Calculated properties

crystal & space group & theory & total magnetic moment [μB per formula unit] \\
\hline
Mn$_{3}$SnO$_{8}$ & P6$_{3}$mc, hexagonal & r²SCAN+U & 9.0 \\